First-principles data

* Ir7W (space group #225): DFT (r2SCAN) cell volume 459.0 Å³, number of atoms in the cell 32
* Ca2Li2BrCl5 (space group #1): DFT (PBEsol) cell volume 233.6 Å³, number of formula units Z 1, volume per atom 23.36 Å³
* W3Fe (space group #225): PET-OMat-S (machine-learned potential) cell volume 236.9 Å³, number of atoms in the cell 16
* copper oxysulfate (Cu2O(SO4)) (space group #12): r²SCAN+rVV10 cell volume 373.8 Å³, number of formula units Z 4, volume per atom 11.68 Å³
* gallium(I) bromide (GaBr) (space group #63): optB86b-vdW cell volume 217.4 Å³, number of atoms in the cell 8, volume per atom 27.18 Å³
* Al5Co2Ta (space group #139): DFT (r2SCAN) cell volume 215.4 Å³, number of formula units Z 2
* CdZn4MgO6 (space group #5): DFT (PBE) cell volume (24 atoms) 315.8 Å³
* TiSn2Se6 (space group C2/m): rVV10 cell volume 462.8 Å³, number of formula units Z 2, volume per atom 25.71 Å³
* Hf4CaSr3O12 (space group #6): DFT (r2SCAN) cell volume 268.6 Å³, number of formula units Z 1, volume per atom 13.43 Å³
* Au2Pd3La (space group #191): DFT (PBEsol) cell volume (6 atoms) 113.5 Å³
* indium bismuthide (InBi) (space group #129): DFT (r2SCAN) cell volume (Z = 2) 126.3 Å³
* CaK2Si4O10 (space group #2): DFT (r2SCAN) cell volume 517.1 Å³, number of formula units Z 2, volume per atom 15.21 Å³
* Co2W5Ti3 (space group #123): DFT (r2SCAN) cell volume 150.1 Å³, number of atoms in the cell 10, volume per atom 15.01 Å³
* RhScNiO5 (space group #14): hybrid DFT (HSE06) cell volume (Z = 4) 345.6 Å³
* magnesium hexafluorotitanate (MgTiF6) (space group #225): DFT (PBEsol) cell volume 457.4 Å³, number of formula units Z 4
* Sc4IrCu3 (space group P4/mmm): AM05 cell volume (Z = 1) 132.3 Å³, volume per atom 16.54 Å³
* Sn3Si5 (space group P-43m): DFT-LDA cell volume 197.7 Å³, number of atoms in the cell 8
* Y2CI (space group #194): DFT (r2SCAN) cell volume (Z = 2) 181.8 Å³
* AlInAu3 (space group #11): DFT (PBEsol) cell volume (10 atoms) 185.6 Å³
* MgZn3I8 (space group P-3m1): rev-vdW-DF2 cell volume 390.3 Å³, number of formula units Z 1
* AgZrLaN (space group #63): SevenNet-l3i5 (machine-learned potential) cell volume (Z = 4) 319.8 Å³, volume per atom 19.99 Å³
* RuCu2Ti3 (space group #59): DFT (r2SCAN) cell volume 173.7 Å³, number of formula units Z 2, volume per atom 14.48 Å³
* SnGe2Si3N8 (space group Cc): DFT (r2SCAN) cell volume 672.1 Å³, number of formula units Z 4
* MoSTe (space group F-43m): DFT (PBEsol) cell volume (Z = 16) 1043 Å³